Calculations on CrSbTe (P213, #198) with HSE06 yield an electronic permittivity of 17.3, a refractive index of 4.16, a birefringence of 0.000, a reflectance below the gap of 0.375 and an electronic polarisability of 15.0 Å³ per formula unit.